According to DFT-PBEsol, Sr2Zn3Ga4Sn (P-4m2, #115) has a formation energy of -0.4 eV atom⁻¹.

According to DFT-r2SCAN, Y6Pt5Au (Cmmm, #65) has a formation energy of -1.2 eV atom⁻¹.

According to DFT-r2SCAN, CsCO2F (P21/m, #11) has a formation energy of -2.0 eV atom⁻¹.

According to r2SCAN+U+rVV10, CrWF7 (P21, #4) has a formation energy of -2.8 eV atom⁻¹.

At the DFT-r2SCAN level, CsKHfO3 (Cmcm, #63) shows a formation energy of -2.7 eV atom⁻¹.

At the DFT-r2SCAN level, Y2MgCu4Ga3 (P-4m2, #115) shows a formation energy of -0.4 eV atom⁻¹.

According to r2SCAN+rVV10, Cs2YGaI6 (Fm-3m) has a formation energy of -1.4 eV atom⁻¹.

According to r2SCAN+rVV10, TaVC (P3m1) has a formation energy of -0.6 eV atom⁻¹.

According to r2SCAN+rVV10, Cs4Pm3TbSe8 (R-3m, #166) has a formation energy of -2.0 eV atom⁻¹.

At the DFT-r2SCAN level, Ca2Pd2Bi (P4/mbm, #127) shows a formation energy of -0.7 eV atom⁻¹.

At the WC level, K2HgSiS3Se (Cm, #8) shows a formation energy of -0.8 eV atom⁻¹.

At the DFT-HSE06 level, BaAgHgAlS4 (I-4) shows a formation energy of -1.1 eV atom⁻¹.

At the DFT-r2SCAN level, Ag4ZnSn (P4/mmm, #123) shows a formation energy of 0.0 eV atom⁻¹.

According to r2SCAN+rVV10, C6H4BaN2O5 (P-1, #2) has a formation energy of -0.7 eV atom⁻¹.

According to r2SCAN+rVV10, PbHg6Al8Te20 (C2, #5) has a formation energy of -0.3 eV atom⁻¹.

According to DFT (LDA), HfZrSSe3 (Cm, #8) (remark: doubtful: it includes the strain energy of another functional's geometry) has a formation energy of -1.4 eV atom⁻¹.